DFT results

NaBiF2Br2 (space group P4mm, tetragonal) / SevenNet-l3i5 (machine-learned potential) / unit cell volume: 118.7 Å³ / number of formula units Z: 1
NiGeSi2P4 (space group I-4, tetragonal) / HSE06 / unit cell volume: 283.0 Å³ / number of atoms in the cell: 16
C10H8N2 (space group P21/c, monoclinic) / r2SCAN+rVV10 / unit cell volume: 402.8 Å³ / number of formula units Z: 2
In2GaP2Sb (space group Imm2) / SCAN / unit cell volume: 316.4 Å³ / number of formula units Z: 2 / volume per atom: 26.37 Å³
NaGaH2 (space group Pnma, orthorhombic) / r2SCAN / unit cell volume (16 atoms): 230.7 Å³
SiB2O4F2 (space group I-42d, tetragonal) / PBE / unit cell volume (36 atoms): 1053 Å³
Cu3IrGa8 (space group Pm-3m, cubic) / PET-OMat-S (machine-learned potential) / unit cell volume (12 atoms): 202.5 Å³
InAuO (space group P4/mmm, tetragonal) / PBEsol / unit cell volume: 51.31 Å³ / number of formula units Z: 1
Cu2SiSe3 (space group Cc, monoclinic) / PBEsol / unit cell volume: 487.9 Å³ / number of atoms in the cell: 24 / volume per atom: 20.33 Å³
Hf3Ta3Pt7Sn7 (space group R3, rhombohedral) / PBE / unit cell volume (hexagonal axes): 1327 Å³ / number of atoms in the cell: 60
K2CdSiS4 (space group C222, orthorhombic) / HSEsol / unit cell volume: 374.6 Å³ / number of formula units Z: 2
LaPrBr5 (space group P21/m, monoclinic) / r2SCAN+rVV10 / unit cell volume: 440.9 Å³ / number of formula units Z: 2